Computed values

HSE gives LaSc3InN5 in Imm2 a cell volume V of 261.6 Å³ and a number of atoms in the cell of 20.
r²SCAN+SOC predicts that PdPtH6 in R-3, #148 has a cell volume V (hexagonal axes, 24 atoms) of 204.8 Å³.
HSE12 predicts that Ca2Pt2Sn in Immm, #71 has a conventional cell volume of 227.2 Å³ and a number of atoms in the cell of 10.
WC gives SnGeSi4O12 in C2, #5 a volume of the unit cell of 462.3 Å³ and a number of atoms in the cell of 36.
GGA-PBEsol predicts that MgHg4STe4 in Imm2, #44 has a unit cell volume of 639.4 Å³ and a number of formula units Z of 2.
r²SCAN gives Ag5Cu3 in Pmm2, #25 a unit-cell volume (Z = 1) of 121.4 Å³ and a volume per atom of 15.18 Å³.
r²SCAN predicts that Fe2Rh9Ir in P4/mmm, #123 has a cell volume V of 163.2 Å³ and a number of atoms in the cell of 12.
SevenNet-l3i5 (machine-learned potential) gives rhodium(IV) oxide (RhO2) in P42/mnm, #136 a volume of the unit cell (6 atoms) of 65.07 Å³.
PET-OMAD-S (machine-learned potential) gives LiCo6P4 in P-6m2, #187 a conventional cell volume (Z = 1) of 119.1 Å³.
r²SCAN predicts that Li3InN2 in Ia-3, #206 has a unit cell volume (Z = 16) of 1028 Å³.
optPBE-vdW predicts that KYO2 in P63/mmc, #194 has a cell volume V of 130.9 Å³, a number of formula units Z of 2 and a volume per atom of 16.37 Å³.
LAK gives gadolinium monoarsenide (GdAs) in Fm-3m, #225 a conventional cell volume of 212.7 Å³ and a number of atoms in the cell of 8.
PET-MAD-S 1.6 (machine-learned potential) gives CuAu-ordered GaSb0.5As0.5 in P-4m2, #115 a volume of the conventional unit cell (4 atoms) of 103.1 Å³.
r²SCAN+rVV10 gives Na4U3S8 in R-3m, #166 a cell volume (hexagonal axes) of 1177 Å³, a number of formula units Z of 3 and a volume per atom of 26.16 Å³.
r²SCANh predicts that AuAlO2 in R-3m has a cell volume (hexagonal axes) of 132.7 Å³, a number of atoms in the cell of 12 and a volume per atom of 11.06 Å³.
rev-vdW-DF2 predicts that TaSnS2Se2 in P3m1, #156 has a unit-cell volume of 134.9 Å³ and a number of formula units Z of 1.
MACE-MPA-0 (machine-learned potential) gives RbNa5As2 in Immm, #71 a conventional cell volume of 518.4 Å³ and a number of formula units Z of 2.
GGA-PBE gives YGa4N5 in R-3m, #166 a unit cell volume (hexagonal axes, Z = 3) of 323.2 Å³ and a volume per atom of 10.77 Å³.
HSE predicts that Ga2HfSnO7 in P-1, #2 has a volume of the conventional unit cell (Z = 2) of 254.1 Å³ and a volume per atom of 11.55 Å³.
r²SCAN gives ScZrN2 in I41/amd, #141 a volume of the conventional unit cell of 187.0 Å³ and a number of formula units Z of 4.
r²SCAN0 predicts that CsPO3 in Pbcm has a unit cell volume of 412.8 Å³, a number of formula units Z of 4 and a volume per atom of 20.64 Å³.
PET-OMat-S (machine-learned potential) predicts that AlBNP in P3m1 has a unit cell volume of 46.60 Å³ and a number of formula units Z of 1.
r²SCAN+rVV10 predicts that FeZrI in P-3m1 has a volume of the unit cell (6 atoms) of 142.7 Å³.
r²SCAN predicts that Mg2HgO3 in P-6m2, #187 has a conventional cell volume (12 atoms) of 162.6 Å³ and a volume per atom of 13.55 Å³.
MACE-MPA-0 (machine-learned potential) predicts that GaBAsSb in R3m, #160 has a unit-cell volume (hexagonal axes) of 251.6 Å³, a number of formula units Z of 3 and a volume per atom of 20.97 Å³.
r²SCAN gives Sc2HfN in P3m1, #156 a unit cell volume of 208.7 Å³, a number of formula units Z of 3 and a volume per atom of 17.39 Å³.
HSEsol predicts that Cu2MnI4 in I-42m, #121 has a unit cell volume (14 atoms) of 439.7 Å³ and a volume per atom of 31.41 Å³.
r²SCAN predicts that YCoBC in P4/nmm, #129 has a volume of the unit cell (Z = 2) of 97.04 Å³ and a volume per atom of 12.13 Å³.
AFQMC predicts that sphalerite zinc monoselenide has a unit cell volume (Z = 4) of 181.5 Å³.
r²SCAN predicts that Na2MnIrO6 in R3, #146 has a volume of the conventional unit cell (hexagonal axes) of 353.1 Å³ and a number of formula units Z of 3.
r²SCAN predicts that RhPt2Sn in P4/mmm, #123 has a unit cell volume of 63.37 Å³, a number of formula units Z of 1 and a volume per atom of 15.84 Å³.
r²SCAN predicts that LaB2N3 in Cmc21, #36 has a volume of the unit cell (Z = 4) of 271.9 Å³.